Compound; Space group; System; Functional; Result
InMoSbO6; P42nm; -; DFT-r2SCAN; "field gradient Vzz (In) 6.85 ×10²¹ V/m²; field gradient's asymmetry (In) 0.26; quadrupole coupling size (In) 128 MHz; highest NQR line (In) 21.2 MHz; field gradient Vzz (Mo) -14.3 ×10²¹ V/m²; field gradient's asymmetry (Mo) 0.53"
LiPF6 (lithium hexafluorophosphate); #148; electrons in the conduction band; HSE06 with spin–orbit coupling; "Seebeck coefficient at 300 K (doping 1e+18 per cm³) -456 μV/K; Seebeck coefficient at 300 K (doping 1e+19 per cm³) -262 μV/K; Seebeck coefficient at 300 K (doping 1e+20 per cm³) -97 μV/K; Seebeck coefficient at 300 K (doping 1e+21 per cm³) -23 μV/K"
HoNiGa4; #63; -; DFT-r2SCAN; "mean Bader basin volume (Ho) 16.2 Å³; mean Bader basin volume (Ni) 14.4 Å³; mean Bader basin volume (Ga) 17.2 Å³"
Y6SbAs2P3; #12; -; DFT-r2SCAN; volume 24.6 Å³/atom
CsInBr3; #2; -; r2SCAN+rVV10; "elastic constant (C24) 3.3 GPa; elastic constant (C25) 0.4 GPa; elastic constant (C26) -1.7 GPa; elastic constant (C34) 3.4 GPa; elastic constant (C35) 2.3 GPa; elastic constant (C36) 0.9 GPa"
CaBiS2Br; #12; +3% (010) biaxial strain; DFT-HSE06; theoretical smallest direct gap 2.959 eV
Mg2SiO4; Cmc21; -; DFT-r2SCAN; isochoric specific heat at 298 K 0.830 J/(g K)
Sc5Ir3; P-1; neutral Ir interstitial, 32-atom cell; DFT-PBEsol; density of states within about 0.4 eV of the Fermi level 0.657 states/eV per atom
Ba2Fe2Zn2As3P; #99; -; DFT-r2SCAN; volume 21.7 Å³/atom
Y5ScSe6; #12; -; DFT-r2SCAN; "plasma frequency 5.50 eV; rms Fermi velocity 7.18 ×10⁵ m/s; resistivity times mean free path 12.3 ×10⁻¹⁶ Ω m²; lowest plasma frequency 5.37 eV; highest plasma frequency 5.69 eV; resistivity times mean free path along best axis 11.7 ×10⁻¹⁶ Ω m²"
Rh3BiTe; Pmc21; -; DFT-r2SCAN; "interband ε2 (3 eV) 13; interband ε2 (5 eV) 7.4"
Co2RhIr9; #123; -; DFT-r2SCAN; formation energy 0.03 eV/atom